When AgSbSeTe (Cm) is calculated with r²SCAN+rVV10, the negative of the ratio of the real to the imaginary part of the permittivity at 633 nm is 0.46, the fraction of incident sunlight absorbed by an opaque specimen is 44 %, the spectral width of the hyperbolic regime is 0.74 eV and the average interband ε₂ between 800 and 2500 nm is 40.

When amorphous 61.8Bi<sub>2</sub>O<sub>3</sub>·20Ga<sub>2</sub>O<sub>3</sub>·18.2PbO is calculated with r²SCAN+rVV10 (remark: a learned potential made the glass), the harmonic heat capacity at 500 K is 0.281 J/(g K) and the harmonic heat capacity at 600 K is 0.288 J/(g K).

When BrPaSe (Pmmn) is calculated with r²SCAN+rVV10, the net spin moment is 0.00 μ_B/atom.

We ran r²SCAN+rVV10 on KInGe4Se6S4 (I-4) and found that its E<sub>form</sub> is -0.50 eV/atom.

We ran PBEsol on As<sub>3</sub>HgO<sub>6</sub>Tl (R3) and found that its hole eff. mass (directional harmonic avg.) is 1.247 m_e, its G<sub>VRH</sub> is 10.59 GPa, its VRH-averaged elastic modulus E is 28.11 GPa, its C<sub>11</sub> is 38.64 GPa and its C<sub>12</sub> is 21.70 GPa.

We ran HSE06 with spin–orbit coupling on InAs0.75P0.25/In0.9375Al0.0625P on In0.625Al0.375As(110) and found that its conduction band offset of In<sub>0.9375</sub>Al<sub>0.0625</sub>P with respect to InAs<sub>0.75</sub>P<sub>0.25</sub> is 0.308 eV, its valence band offset of InAs<sub>0.75</sub>P<sub>0.25</sub> with respect to In<sub>0.9375</sub>Al<sub>0.0625</sub>P is 0.454 eV, its computed energy gap of InAs<sub>0.75</sub>P<sub>0.25</sub> is 0.594 eV and its computed energy gap of In<sub>0.9375</sub>Al<sub>0.0625</sub>P is 1.356 eV.

We ran r²SCAN on AsPSb<sub>2</sub>Ti<sub>4</sub> (P-3m1) and found that its intensity reflection coefficient at 450 nm is 48 %, its intensity reflection coefficient at 550 nm is 47 %, its intensity reflection coefficient at 633 nm is 45 % and its intensity reflection coefficient at 650 nm is 46 %.

We ran TASK on AsP<sub>3</sub>S<sub>8</sub>Se<sub>8</sub>Tl<sub>4</sub> (C2) and found that its computed bandgap is 1.45 eV.

When AuHRb<sub>3</sub> (P2<sub>1</sub>/m) is calculated with r²SCAN+rVV10, the E<sub>form</sub> is -0.11 eV/atom.

When Ca<sub>2</sub>O<sub>7</sub>Os<sub>2</sub> (C2) is calculated with r²SCAN, the stiffness coefficient c<sub>46</sub> is 14.0 GPa.

When AuBaSe<sub>3</sub>Y (C2/m) is calculated with r²SCAN+rVV10, the D<sub>calc</sub> is 6.14 g/cm3, the energy above the lowest-energy combination of other phases is 86 meV per atom and the E<sub>coh</sub> per atom is 4.76 eV/atom.

We ran r²SCAN+rVV10 on Li(110)/HfC(110) and found that its interfacial separation is 2.01 Å.

We ran r²SCAN on HfTaCo2H6 (Amm2) and found that its Fermi-level density of states is 0.23 per eV per atom.

We ran r²SCAN on AgAs<sub>2</sub>Ga<sub>3</sub>Te<sub>2</sub> (P-4m2) and found that its E<sub>form</sub> is -0.36 eV/atom.

When GeSi<sub>2</sub>Sn (P3m1) (at 1 GPa) is calculated with HSE06 (remark: doubtful), the computed direct band gap is 0.330 eV.

When Ba substituting for Ta in TaB2 (P-3m1) (1 in 18) is calculated with mBEEF (remark: doubtful: it includes the strain energy of another functional's geometry), the ΔE<sub>sub</sub> is 7.27 eV.